{"formula": "tetragonal Sr2TiIrS6", "sg": "I4/m, #87", "xc": "MACE-MPA-0 (machine-learned potential)", "cell volume V [Å³]": 420.9, "number of formula units Z": 2}
{"formula": "rhombohedral In5N3As2", "sg": "R-3m, #166", "xc": "r2SCAN", "cell volume (hexagonal axes) [Å³]": 494.5, "number of formula units Z": 3}
{"formula": "orthorhombic TaNbCN", "sg": "Pmm2, #25", "xc": "PBE", "conventional cell volume [Å³]": 45.37, "number of atoms in the cell": 4, "volume per atom [Å³]": 11.34}
{"formula": "LaRhGa3", "sg": "I4mm", "xc": "PET-OMAD-S (machine-learned potential)", "unit-cell volume (Z = 2) [Å³]": 191.9}
{"formula": "PbSc2Te4", "sg": "R-3m", "xc": "LDA", "cell volume V (hexagonal axes) [Å³]": 617.5, "number of formula units Z": 3}
{"formula": "orthorhombic Pb2HfS4", "sg": "Pbam, #55", "xc": "r2SCAN+rVV10", "unit cell volume [Å³]": 342.4, "number of formula units Z": 2, "volume per atom [Å³]": 24.46}
{"formula": "monoclinic Au2AgCuIn2", "sg": "C2, #5", "xc": "r2SCAN", "unit cell volume (Z = 2) [Å³]": 221.3, "volume per atom [Å³]": 18.44}
{"formula": "scheelite LuVO4", "xc": "PBEsol", "unit cell volume [Å³]": 269.8, "number of formula units Z": 4}
{"formula": "W3Rh", "sg": "Pm-3n", "xc": "HSE03+SOC", "conventional cell volume (Z = 2) [Å³]": 122.8}
{"formula": "monoclinic Ba2In2SnBi4", "sg": "C2/m, #12", "xc": "r2SCAN+rVV10", "unit cell volume [Å³]": 615.4, "number of atoms in the cell": 18, "volume per atom [Å³]": 34.19}
{"formula": "monoclinic Zn2Al2Te5", "sg": "C2, #5", "xc": "r2SCAN+rVV10", "conventional cell volume [Å³]": 539.6, "number of atoms in the cell": 18}
{"formula": "rhombohedral Si2VMo2N5", "sg": "R3m, #160", "xc": "PBEsol", "cell volume (hexagonal axes) [Å³]": 262.1, "number of formula units Z": 3}
{"formula": "triclinic C20H10N4S2", "sg": "P-1, #2", "xc": "r2SCAN+rVV10", "unit cell volume (Z = 1) [Å³]": 393.9}
{"formula": "cubic NbSCl", "sg": "F-43m, #216", "xc": "vdW-DF-cx", "unit cell volume (Z = 16) [Å³]": 964.3}
{"formula": "AlBN2", "sg": "R32", "xc": "rev-vdW-DF2", "cell volume (hexagonal axes, Z = 9) [Å³]": 398.3}
{"formula": "BaSrSe2O8", "sg": "P-3m1", "xc": "r2SCAN+D3(BJ)-ATM", "volume of the unit cell [Å³]": 221.4, "number of atoms in the cell": 12, "volume per atom [Å³]": 18.45}
{"formula": "cubic Cu6GeWS8", "sg": "F-43m, #216", "xc": "r2SCAN", "volume of the conventional unit cell [Å³]": 1208, "number of formula units Z": 4, "volume per atom [Å³]": 18.88}
{"formula": "HgZnTe2", "sg": "P3m1", "xc": "PBE", "unit-cell volume [Å³]": 132.5, "number of atoms in the cell": 4, "volume per atom [Å³]": 33.12}
{"formula": "orthorhombic SrGeN2", "sg": "P2_12_12_1, #19", "xc": "r2SCAN", "conventional cell volume [Å³]": 228.8, "number of formula units Z": 4}
{"formula": "cubic perovskite BaGeO3", "xc": "PBEsol", "unit cell volume (5 atoms) [Å³]": 60.48, "volume per atom [Å³]": 12.10}
{"formula": "tetragonal ReAg8", "sg": "I4/mmm, #139", "xc": "r2SCAN+rVV10", "unit cell volume (Z = 2) [Å³]": 303.4}
{"formula": "tetragonal Na2SnBrI3", "sg": "I4mm, #107", "xc": "r2SCAN", "unit-cell volume (14 atoms) [Å³]": 609.6}
{"formula": "rhombohedral ZnGeS2", "sg": "R-3m, #166", "xc": "PET-MAD-S 1.6 (machine-learned potential)", "unit-cell volume (hexagonal axes, Z = 3) [Å³]": 216.2, "volume per atom [Å³]": 18.02}
{"formula": "cubic BN", "xc": "PBE", "cell volume V (8 atoms) [Å³]": 47.60}
{"formula": "wurtzite InAs", "xc": "LDA", "unit cell volume [Å³]": 108.7, "number of formula units Z": 2}
{"formula": "FeCo2", "sg": "P-3m1", "xc": "r2SCAN", "volume of the conventional unit cell (Z = 2) [Å³]": 67.14}
{"formula": "tetragonal LiZnH2", "sg": "P4/mmm, #123", "xc": "vdW-DF", "conventional cell volume (Z = 1) [Å³]": 39.28}
{"formula": "hexagonal Sr2Mg12Pt7", "sg": "P-6, #174", "xc": "r2SCAN", "volume of the conventional unit cell (21 atoms) [Å³]": 420.0}
{"formula": "trigonal ScPd3In2", "sg": "P-3m1, #164", "xc": "r2SCAN", "unit cell volume (Z = 2) [Å³]": 209.3}
{"formula": "tetragonal Rh2NiAl3", "sg": "P4/mmm, #123", "xc": "r2SCAN", "cell volume V [Å³]": 76.48, "number of atoms in the cell": 6}
{"formula": "monoclinic AlB5N3Sb3", "sg": "C2, #5", "xc": "PBE+D3(BJ)", "cell volume [Å³]": 439.6, "number of formula units Z": 2, "volume per atom [Å³]": 18.32}
{"formula": "rhombohedral ReTe2", "sg": "R3m, #160", "xc": "rev-vdW-DF2", "volume of the conventional unit cell (hexagonal axes) [Å³]": 234.0, "number of formula units Z": 3, "volume per atom [Å³]": 26.00}